Calculated properties

Ca2Rh3IrGe4 (P-4m2)
functional: DFT (r2SCAN)
elastic constant C11: 216 GPa
elastic constant C12: 89.5 GPa
elastic constant C13: 69.5 GPa
elastic constant C33: 171 GPa
elastic constant C44: 58.3 GPa
elastic constant C66: 95.0 GPa